Calculations on orthorhombic HfTa5 (Cmmm) with DFT-r2SCAN yield a mean Bader basin volume (Hf) of 15.6 Å³ and a mean Bader basin volume (Ta) of 19.3 Å³. With GW (G0W0 from r2SCAN), we obtain for NaHgSe (C2/m) a calculated band gap of 2.66 eV. Calculations on trigonal Hg8Se5Te3 (P3m1) with Stillinger-Weber (force field) yield a shear modulus (Hill average) of 16.38 GPa, a Young's modulus (Hill average) of 44.04 GPa, an elastic constant C11 of 69.43 GPa, an elastic constant C12 of 37.20 GPa, an elastic constant C13 of 34.14 GPa and an elastic constant C33 of 74.77 GPa. Calculations on tetragonal MgIr2Si2 (P4/nmm) with DFT-r2SCAN yield an elastic constant (C11) of 233 GPa, an elastic constant (C12) of 156 GPa, an elastic constant (C13) of 141 GPa, an elastic constant (C33) of 300 GPa, an elastic constant (C44) of 43.4 GPa and an elastic constant (C66) of 98.1 GPa. With DFT-r2SCAN, we obtain for trigonal Mg2Cd4S3Se3 (P3m1) ((0001) biaxial strain, ε = +2%) (remark: without LO-TO splitting) a highest zone-center phonon of 358 cm⁻¹. Calculations on CaPaCl6 (C2/m) with r2SCAN+rVV10 yield a volume of 29.7 Å³ per atom. Calculations on Ba3CoTa2O9 (P-3m1) (at 300 K) with r2SCAN+U yield a lattice thermal conductivity within one 100 nm grain (a) of 4.3 W/(m K), a lattice thermal conductivity within one 100 nm grain (b) of 4.3 W/(m K) and a lattice thermal conductivity within one 100 nm grain (c) of 3.5 W/(m K). Calculations on monoclinic Rb2PaPu2Se6 (C2/m) with r2SCAN+rVV10 shifted to the HSE06 gap yield a refractive index at 589 nm (nearly perpendicular to the ab plane) of 2.06, a refractive index at 589 nm (along b) of 2.36 and a refractive index at 589 nm (at 3° from a) of 2.62. Calculations on a Cu_i center in rhombohedral MoTeO6 (R-3) with DFT-r2SCAN (remark: may include the filling of a band) yield a binding energy of one added Cu atom of -0.15 eV. Calculations on negative charge carriers (e⁻) in rhombohedral BaNb2V2O11 (R-3m) with HSE06+SOC yield a highest power factor over relaxation time (300 K) of 8.7 ×10¹⁰ W/(m K² s), a highest power factor over relaxation time (600 K) of 28 ×10¹⁰ W/(m K² s) and a highest power factor over relaxation time (900 K) of 41 ×10¹⁰ W/(m K² s). With DFT-PBEsol, we obtain for monoclinic NaAuBaTeSe (P2) a static dielectric constant of 12.3. Calculations on tetragonal HfTaCu2Si4 (P4mm) with DFT-r2SCAN yield an interband ε2 (3 eV) of 19 and an interband ε2 (5 eV) of 14.